First-principles data

1. TbV4Fe8 [I4/mmm]: r2SCAN energy above the convex hull 76 meV atom⁻¹, total density of states (TDOS) at EF 0.54 per eV per atom, bare Sommerfeld coefficient 16.5 mJ/(mol K²), crystal density 7.63 g cm⁻³, net magnetic moment excluding 4f moments 11.06 μB per formula unit
2. Sc3CoIn2 [P4/mmm], -1.2% biaxial strain parallel to (110): PBEsol+DMFT electronic specific heat coefficient Cel/T 15.396 mJ/(mol K²)
3. CuCr2O5 [C2/c]: r2SCAN+U energy above the convex hull 123 meV atom⁻¹, total density of states (TDOS) at EF 0.09 per eV per atom, bare Sommerfeld coefficient 1.68 mJ/(mol K²), crystal density 5.19 g cm⁻³
4. W2Nb [Cmcm]: PBEsol+DMFT electronic specific heat coefficient Cel/T 2.988 mJ/(mol K²)
5. α-osmium tetraphosphide (OsP4) [P2_1/c]: r2SCAN isochoric molar heat capacity at 50 K 10.5 J/(mol K), isochoric molar heat capacity at 100 K 37.0 J/(mol K), isochoric molar heat capacity at 200 K 80.0 J/(mol K), isochoric molar heat capacity at 298 K 100.0 J/(mol K), isochoric molar heat capacity at 600 K 117.5 J/(mol K), isochoric molar heat capacity at 1000 K 122.0 J/(mol K)
6. Y2PdGe6 [Amm2]: r2SCAN energy above the convex hull 85 meV atom⁻¹, E_coh 4.48 eV per atom, total density of states (TDOS) at EF 0.23 per eV per atom, bare Sommerfeld coefficient 4.95 mJ/(mol K²), crystal density 6.64 g cm⁻³
7. sodium tetrabromogallate (NaGaBr4) [Pnma]: r2SCAN+rVV10 isochoric molar heat capacity at 50 K 78.0 J/(mol K), isochoric molar heat capacity at 100 K 114.6 J/(mol K), isochoric molar heat capacity at 200 K 137.4 J/(mol K), isochoric molar heat capacity at 298 K 144.0 J/(mol K), isochoric molar heat capacity at 600 K 148.2 J/(mol K), isochoric molar heat capacity at 1000 K 149.4 J/(mol K)
8. Ti4RhIr [P4/mmm]: r2SCAN energy above the convex hull 0.0 meV atom⁻¹, E_coh 5.94 eV per atom, total density of states (TDOS) at EF 0.38 per eV per atom, bare Sommerfeld coefficient 5.34 mJ/(mol K²), crystal density 8.85 g cm⁻³, DFT+SOC formation energy -0.721 eV per atom
9. Ca3Ag2Zn2P4 [P-3m1]: r2SCAN energy above the convex hull 42 meV atom⁻¹, E_coh 3.41 eV per atom, total density of states (TDOS) at EF 0.03 per eV per atom, bare Sommerfeld coefficient 0.8 mJ/(mol K²), crystal density 4.40 g cm⁻³
10. hexagonal sodium antimonide (Na3Sb): PET-OMAD-S (machine-learned potential) third-law entropy at 298.15 K 169.88 J/(mol K); vs measured: standard entropy = 176.2 J/(mol K) (298 K)
11. BaYAgS3 [Cmcm]: PET-OMAD-S (machine-learned potential) lowest q = 0 optical phonon frequency ν_opt (minus sign if imaginary) 53.65 cm-1, mean coefficient of linear thermal expansion at T = 300 K 17.61 ppm/K, Grüneisen coefficient at a temperature of 300 K 1.718, heat capacity at 300 K under constant pressure 144.84 J/(mol K), third-law entropy at 298.15 K 216.18 J/(mol K)
12. amorphous Ta50N30Si20: r2SCAN (remark: a learned potential made the glass) total density of states (TDOS) at EF 0.36 per eV per atom, bare band specific-heat coefficient γb 1.03 ×10⁻⁴ k_B/K per atom